First-principles data

With r2SCAN, we obtain for CuAu-ordered GaAs0.5P0.5 a field gradient Vzz (Ga) of -0.41 ×10²¹ V/m², a field gradient's asymmetry (Ga) of 0.84, a quadrupole coupling size (Ga) of 1.70 MHz, a highest NQR line (Ga) of 0.943 MHz, a field gradient Vzz (As) of 1.25 ×10²¹ V/m² and a field gradient's asymmetry (As) of 0.00. With r2SCAN+rVV10, we obtain for monoclinic BiAuSnTe3 (space group #11) a field gradient Vzz (Bi) of 3.02 ×10²¹ V/m², a field gradient's asymmetry (Bi) of 0.52, a quadrupole coupling size (Bi) of 30.8 MHz, a highest NQR line (Bi) of 5.02 MHz, a field gradient Vzz (Sn) of 6.35 ×10²¹ V/m² and a field gradient's asymmetry (Sn) of 0.64. With r2SCAN, we obtain for Y2NiRh3 (space group R-3m) a field gradient Vzz (Y) of 0.05 ×10²¹ V/m², a field gradient's asymmetry (Y) of 0.00, a field gradient Vzz (Ni) of -1.13 ×10²¹ V/m², a field gradient's asymmetry (Ni) of 0.00, a quadrupole coupling size (Ni) of 4.43 MHz and a highest NQR line (Ni) of 2.21 MHz. Calculations on orthorhombic RaSrSi (space group #62) with r2SCAN yield a field gradient Vzz (Ra) of 16.1 ×10²¹ V/m², a field gradient's asymmetry (Ra) of 0.44, a field gradient Vzz (Sr) of 1.37 ×10²¹ V/m², a field gradient's asymmetry (Sr) of 0.12, a quadrupole coupling size (Sr) of 10.1 MHz and a highest NQR line (Sr) of 1.68 MHz. Calculations on orthorhombic CsMnN2 (space group #64) with r2SCAN yield a field gradient Vzz (Cs) of 3.78 ×10²¹ V/m², a field gradient's asymmetry (Cs) of 0.27, a quadrupole coupling size (Cs) of 0.314 MHz, a highest NQR line (Cs) of 0.067 MHz, a field gradient Vzz (Mn) of -2.56 ×10²¹ V/m² and a field gradient's asymmetry (Mn) of 0.38. Calculations on hexagonal Y6IrSb2 (space group #189) with r2SCAN+rVV10 yield a field gradient Vzz (Sb) of -2.17 ×10²¹ V/m², a field gradient's asymmetry (Sb) of 0.00, a quadrupole coupling size (Sb) of 28.5 MHz and a highest NQR line (Sb) of 8.54 MHz. With r2SCAN, we obtain for tetragonal PdCu3Au4 (space group #123) a field gradient Vzz (Pd) of 0.68 ×10²¹ V/m², a field gradient's asymmetry (Pd) of 0.00, a quadrupole coupling size (Pd) of 10.8 MHz and a highest NQR line (Pd) of 3.25 MHz. With r2SCAN+U, we obtain for monoclinic ordered NaW0.5Mo0.5O3 (space group #14) a field gradient Vzz (Na) of 0.55 ×10²¹ V/m², a field gradient's asymmetry (Na) of 0.95, a quadrupole coupling size (Na) of 1.40 MHz, a highest NQR line (Na) of 0.795 MHz, a field gradient Vzz (W) of -18.2 ×10²¹ V/m² and a field gradient's asymmetry (W) of 0.06. With r2SCAN, we obtain for monoclinic Sr2AuIn (space group #11) a field gradient Vzz (In) of -10.3 ×10²¹ V/m², a field gradient's asymmetry (In) of 0.18, a quadrupole coupling size (In) of 193 MHz and a highest NQR line (In) of 32.0 MHz. Calculations on rhombohedral CsPaN2 (space group #166) with r2SCAN yield a field gradient Vzz (N) of 2.02 ×10²¹ V/m², a field gradient's asymmetry (N) of 0.00, a quadrupole coupling size (N) of 0.998 MHz and a highest NQR line (N) of 0.748 MHz. With r2SCAN+U, we obtain for monoclinic BaCeI4 (space group #15) a field gradient Vzz (Ba) of 4.10 ×10²¹ V/m², a field gradient's asymmetry (Ba) of 0.67, a quadrupole coupling size (Ba) of 23.4 MHz and a highest NQR line (Ba) of 12.5 MHz. With r2SCAN, we obtain for scheelite-type sodium pertechnetate (space group #88) a field gradient Vzz (Na) of -0.41 ×10²¹ V/m², a field gradient's asymmetry (Na) of 0.00, a quadrupole coupling size (Na) of 1.04 MHz, a highest NQR line (Na) of 0.520 MHz, a field gradient Vzz (Tc) of 2.99 ×10²¹ V/m² and a field gradient's asymmetry (Tc) of 0.00.